Simulation summary

[r²SCAN+rVV10] C16H18N2O [P-1]: shear elastic modulus = 4.9 GPa, Young's modulus = 12.7 GPa, transverse contraction ratio = 0.29, D_calc = 1.27 g/cm3, bulk modulus B = 9.6 GPa, universal anisotropic index = 0.85
[DFT-r2SCAN] mercury(II) sulfate [Pmn2_1]: shear elastic modulus = 21.1 GPa, Young's modulus = 57.6 GPa, transverse contraction ratio = 0.36, D_calc = 6.39 g/cm3, bulk modulus B = 65.7 GPa, universal anisotropic index = 0.73; vs experiment: density 6.47 g/cm³ (rhombic, 293 K)
[r²SCAN+rVV10] AgAlGeSe4 [I-4]: shear elastic modulus = 19.1 GPa, Young's modulus = 49.3 GPa, transverse contraction ratio = 0.29, D_calc = 5.00 g/cm3, bulk modulus B = 39.4 GPa, universal anisotropic index = 1.2
[r²SCAN+rVV10] LaNb3S6 [P6_322]: shear elastic modulus = 50 GPa, Young's modulus = 126 GPa
[r²SCAN+rVV10] Ca4YSe5 [I4/m]: shear elastic modulus = 40.5 GPa, Young's modulus = 99.2 GPa, transverse contraction ratio = 0.23, D_calc = 4.26 g/cm3, bulk modulus B = 60.2 GPa, universal anisotropic index = 0.68
[DFT-r2SCAN] CaMn2Si2 [I4/mmm]: shear elastic modulus = 58.6 GPa, Young's modulus = 138 GPa, transverse contraction ratio = 0.18, D_calc = 3.89 g/cm3, bulk modulus B = 70.3 GPa, universal anisotropic index = 0.09
[DFT-r2SCAN] Sc2Fe2Ga2C [C2/m]: shear elastic modulus = 62.9 GPa, Young's modulus = 158 GPa, transverse contraction ratio = 0.26, D_calc = 5.61 g/cm3, bulk modulus B = 109 GPa, universal anisotropic index = 0.70
[r²SCAN+U] Zn2Mo3O8 [P6_3mc]: shear elastic modulus = 75.2 GPa, Young's modulus = 199 GPa, transverse contraction ratio = 0.33, D_calc = 6.35 g/cm3, bulk modulus B = 187 GPa, universal anisotropic index = 0.73